Calculated properties

Crystal	Symmetry	Functional	Remark	Result
ordered MoTe0.5SeS0.5	P3m1, #156	HSE06 + SOC	-	S_undoped(600 K) 16 μV/K; S_undoped(900 K) 8 μV/K
LaSiP3	P21/c	HSE06 + SOC	-	S_undoped(900 K) -168 μV/K
silver permanganate	P21/c, #14	HSE06 + SOC	-	S_undoped(900 K) 188 μV/K
SnSe3	P21/m	HSE06 + SOC	-	undoped Seebeck coefficient along the third-best conducting direction at 300 K 8 μV/K; undoped Seebeck coefficient along the third-best conducting direction at 900 K -19 μV/K
Sc4GeTe4	C2/m, #12	r2SCAN + SOC	The undoped crystal's own electrons and holes change the coefficient by 10 μV/K or more up to 10²⁰ per cm³ at 300 K, up to 10²⁰ at 600 K and up to 10²⁰ at 900 K, and the second set's often at heavier doping and lower temperature too. Those values, of which some even have their sign reversed, hang on the overlap, and on giving electrons and holes the same relaxation time. r2SCAN can close a real gap. HSE06 gives these bands no gap	Seebeck coefficient S of the undoped material in its most conductive direction at 300 K -19 μV/K; Seebeck coefficient S of the undoped material in its most conductive direction at 600 K -42 μV/K; Seebeck coefficient S of the undoped material in its most conductive direction at 900 K -47 μV/K; intrinsic S at T = 300 K along the principal axis with the second-largest σ -28 μV/K; intrinsic S at T = 600 K along the principal axis with the second-largest σ -31 μV/K; intrinsic S at T = 900 K along the principal axis with the second-largest σ -35 μV/K
ordered Sr0.5Ca0.5MgSn	P3m1, #156	r2SCAN + SOC	The undoped crystal's own electrons and holes change the coefficient by 10 μV/K or more up to 10²⁰ per cm³ at 300 K, up to 10²⁰ at 600 K and up to 10²⁰ at 900 K, and the second set's often at heavier doping and lower temperature too. Those values, of which some even have their sign reversed, hang on the overlap, and on giving electrons and holes the same relaxation time. r2SCAN can close a real gap. HSE06 gives these bands no gap	Seebeck tensor component S_aa at 300 K without doping -40 μV/K; Seebeck tensor component S_aa at 600 K without doping -67 μV/K; Seebeck tensor component S_aa at 900 K without doping -82 μV/K; undoped c-axis Seebeck coefficient at 300 K 11 μV/K; undoped c-axis Seebeck coefficient at 600 K 23 μV/K; undoped c-axis Seebeck coefficient at 900 K 33 μV/K
Ba3BiN	P63/mmc	r2SCAN + SOC	The undoped crystal's own electrons and holes change the coefficient by 10 μV/K or more up to 10¹⁸ per cm³ at 900 K, and the second set's often at heavier doping and lower temperature too. Those values hang on the gap, and on giving electrons and holes the same relaxation time. r2SCAN usually makes a gap too narrow. HSE06 gives these bands a gap of 0.99 eV	S_undoped(600 K) 156 μV/K; S_undoped(900 K) 84 μV/K
copper gallium telluride	P3m1, #156	r2SCAN + SOC	The undoped crystal's own electrons and holes change the coefficient by 10 μV/K or more up to 10²⁰ per cm³ at 300 K, up to 10²¹ at 600 K and up to 10²¹ at 900 K, and the second set's often at heavier doping and lower temperature too. Those values, of which some even have their sign reversed, hang on the overlap, and on giving electrons and holes the same relaxation time. r2SCAN can close a real gap	Seebeck tensor component S_aa at 300 K without doping -40 μV/K; Seebeck tensor component S_aa at 600 K without doping -66 μV/K; Seebeck tensor component S_aa at 900 K without doping -74 μV/K; undoped c-axis Seebeck coefficient at 300 K -53 μV/K; undoped c-axis Seebeck coefficient at 600 K -92 μV/K; undoped c-axis Seebeck coefficient at 900 K -106 μV/K
La3NS3	Pnma, #62	r2SCAN + SOC	-	S_undoped(900 K) -756 μV/K
Y2ZnSe4	Fd-3m	r2SCAN + SOC	The undoped crystal's own electrons and holes change the coefficient by 10 μV/K or more up to 10¹⁸ per cm³ at 600 K and up to 10¹⁹ at 900 K, and the second set's often at heavier doping and lower temperature too. Those values, of which some even have their sign reversed, hang on the gap, and on giving electrons and holes the same relaxation time. r2SCAN usually makes a gap too narrow. HSE06 gives these bands a gap of 0.91 eV	S_undoped(300 K) -452 μV/K; S_undoped(600 K) -234 μV/K; S_undoped(900 K) -165 μV/K
PdSe6Br2	P-1, #2	HSE06 + SOC	-	S_undoped(900 K) -268 μV/K
Ag2HgGeTe2Se2	C2, #5	r2SCAN + SOC	The undoped crystal's own electrons and holes change the coefficient by 10 μV/K or more up to 10¹⁸ per cm³ at 300 K, up to 10¹⁹ at 600 K and up to 10²⁰ at 900 K, and the second set's often at heavier doping and lower temperature too. Those values, of which some even have their sign reversed, hang on the gap, and on giving electrons and holes the same relaxation time. r2SCAN usually makes a gap too narrow. HSE06 gives these bands a gap of 0.46 eV	S_undoped(300 K) -168 μV/K; S_undoped(600 K) -119 μV/K; S_undoped(900 K) -119 μV/K
Ag2SnTe2S	Cmc21, #36	HSE06 + SOC	-	undoped c-axis Seebeck coefficient at 300 K -681 μV/K; undoped c-axis Seebeck coefficient at 600 K -327 μV/K; undoped c-axis Seebeck coefficient at 900 K -212 μV/K
Ba2Pd(PO4)2	C2/m, #12	r2SCAN + SOC	The holes are so heavy that they may hop rather than move in bands, which the calculation assumes	Seebeck coefficient S of the undoped material in its most conductive direction at 900 K -474 μV/K; intrinsic S at T = 900 K along the principal axis with the second-largest σ 162 μV/K; undoped Seebeck coefficient along the third-best conducting direction at 900 K 107 μV/K
CuGaTeSe	Cc, #9	HSE06 + SOC	-	S_undoped(900 K) -446 μV/K
dithallium tritelluride	C2/c, #15	HSE06 + SOC	-	S_undoped(600 K) -292 μV/K; S_undoped(900 K) -250 μV/K
ordered Hg0.75Cd0.25S	I-42m, #121	HSE06 + SOC	-	Seebeck tensor component S_aa at 600 K without doping -484 μV/K; Seebeck tensor component S_aa at 900 K without doping -301 μV/K; undoped c-axis Seebeck coefficient at 600 K -486 μV/K; undoped c-axis Seebeck coefficient at 900 K -303 μV/K
arsenic selenide	C2/m, #12	HSE06 + SOC	-	Seebeck coefficient S of the undoped material in its most conductive direction at 600 K -607 μV/K; Seebeck coefficient S of the undoped material in its most conductive direction at 900 K -413 μV/K; intrinsic S at T = 600 K along the principal axis with the second-largest σ -492 μV/K; intrinsic S at T = 900 K along the principal axis with the second-largest σ -306 μV/K
Ca2MgBiN	P4/mmm	HSE06 + SOC	-	Seebeck tensor component S_aa at 300 K without doping 2 μV/K; Seebeck tensor component S_aa at 600 K without doping -23 μV/K; Seebeck tensor component S_aa at 900 K without doping -46 μV/K; undoped c-axis Seebeck coefficient at 300 K 53 μV/K; undoped c-axis Seebeck coefficient at 600 K 62 μV/K; undoped c-axis Seebeck coefficient at 900 K 72 μV/K
CdAlBiTe	R3m	r2SCAN + SOC	The undoped crystal's own electrons and holes change the coefficient by 10 μV/K or more up to 10¹⁸ per cm³ at 300 K, up to 10¹⁹ at 600 K and up to 10¹⁹ at 900 K, and the second set's often at heavier doping and lower temperature too. Those values, of which some even have their sign reversed, hang on the gap, and on giving electrons and holes the same relaxation time. r2SCAN can close a real gap. HSE06 gives these bands a gap of 0.08 eV	S_undoped(300 K) -31 μV/K; S_undoped(600 K) -44 μV/K; S_undoped(900 K) -52 μV/K
ScAlCO	P63mc, #186	r2SCAN + SOC	-	S_undoped(900 K) -154 μV/K
L12 yttrium trialuminide	-	HSE06 + SOC	-	S_undoped(300 K) 1 μV/K; S_undoped(600 K) 1 μV/K; S_undoped(900 K) 0 μV/K
Li2PtH2	Immm, #71	r2SCAN + SOC	The undoped crystal's own electrons and holes change the coefficient by 10 μV/K or more up to 10²¹ per cm³ at 300 K, up to 10²¹ at 600 K and up to 10²¹ at 900 K, and the second set's often at heavier doping and lower temperature too. Those values hang on the overlap, and on giving electrons and holes the same relaxation time. r2SCAN can close a real gap. HSE06 gives these bands no gap	S_undoped(300 K) 6 μV/K; S_undoped(600 K) 12 μV/K; S_undoped(900 K) 14 μV/K
CdZnTe2	P3m1	r2SCAN + SOC	-	S_undoped(600 K) -571 μV/K; S_undoped(900 K) -398 μV/K
Sb3SeS3	P-1, #2	HSE06 + SOC	-	Seebeck coefficient S of the undoped material in its most conductive direction at 300 K -4 μV/K; Seebeck coefficient S of the undoped material in its most conductive direction at 600 K -7 μV/K; Seebeck coefficient S of the undoped material in its most conductive direction at 900 K -10 μV/K; intrinsic S at T = 300 K along the principal axis with the second-largest σ 27 μV/K; intrinsic S at T = 600 K along the principal axis with the second-largest σ 48 μV/K; intrinsic S at T = 900 K along the principal axis with the second-largest σ 61 μV/K
thulium pentaphosphide	P21/m, #11	r2SCAN + SOC	The undoped crystal's own electrons and holes change the coefficient by 10 μV/K or more up to 10¹⁹ per cm³ at 600 K and up to 10²⁰ at 900 K, and the second set's often at heavier doping and lower temperature too. Those values, of which some even have their sign reversed, hang on the gap, and on giving electrons and holes the same relaxation time. r2SCAN usually makes a gap too narrow. In the DFT code and without spin-orbit coupling, HSE06 gives these bands a gap of 0.69 eV	Seebeck coefficient S of the undoped material in its most conductive direction at 300 K -166 μV/K; Seebeck coefficient S of the undoped material in its most conductive direction at 600 K -130 μV/K; Seebeck coefficient S of the undoped material in its most conductive direction at 900 K -125 μV/K; intrinsic S at T = 300 K along the principal axis with the second-largest σ -347 μV/K; intrinsic S at T = 600 K along the principal axis with the second-largest σ -247 μV/K; intrinsic S at T = 900 K along the principal axis with the second-largest σ -213 μV/K
CuZn2AlTe4	I-42m, #121	r2SCAN + SOC	-	Seebeck tensor component S_aa at 900 K without doping -465 μV/K; undoped c-axis Seebeck coefficient at 900 K -361 μV/K
Cu2ZnSiTeSe3	Cm	r2SCAN + SOC	The undoped crystal's own electrons and holes change the coefficient by 10 μV/K or more up to 10¹⁸ per cm³ at 600 K and up to 10¹⁹ at 900 K, and the second set's often at heavier doping and lower temperature too. Those values, of which some even have their sign reversed, hang on the gap, and on giving electrons and holes the same relaxation time. r2SCAN usually makes a gap too narrow. HSE06 gives these bands a gap of 1.27 eV	S_undoped(600 K) -341 μV/K; S_undoped(900 K) -243 μV/K
CuAu-ordered CuInS2	P-4m2	r2SCAN + SOC	The undoped crystal's own electrons and holes change the coefficient by 10 μV/K or more up to 10¹⁹ per cm³ at 600 K and up to 10²⁰ at 900 K, and the second set's often at heavier doping and lower temperature too. Those values, of which some even have their sign reversed, hang on the gap, and on giving electrons and holes the same relaxation time. r2SCAN usually makes a gap too narrow. HSE06 gives these bands a gap of 1.12 eV	S_undoped(300 K) -396 μV/K; S_undoped(600 K) -182 μV/K; S_undoped(900 K) -119 μV/K
TlSmSe2	R-3m, #166	r2SCAN + SOC	-	Seebeck tensor component S_aa at 900 K without doping 23 μV/K; undoped c-axis Seebeck coefficient at 900 K 788 μV/K
wurtzite-stannite copper cadmium germanium sulfide	Pmn21, #31	r2SCAN + SOC	The undoped crystal's own electrons and holes change the coefficient by 10 μV/K or more up to 10¹⁹ per cm³ at 900 K, and the second set's often at heavier doping and lower temperature too. Those values hang on the gap, and on giving electrons and holes the same relaxation time. r2SCAN usually makes a gap too narrow. HSE06 gives these bands a gap of 1.67 eV	Seebeck tensor component S_aa at 600 K without doping -409 μV/K; Seebeck tensor component S_aa at 900 K without doping -287 μV/K; intrinsic b-axis thermopower at 600 K -585 μV/K; intrinsic b-axis thermopower at 900 K -396 μV/K; undoped c-axis Seebeck coefficient at 600 K -574 μV/K; undoped c-axis Seebeck coefficient at 900 K -375 μV/K
SrAg2Te2	P-3m1, #164	HSE06 + SOC	-	Seebeck tensor component S_aa at 900 K without doping -435 μV/K; undoped c-axis Seebeck coefficient at 900 K -472 μV/K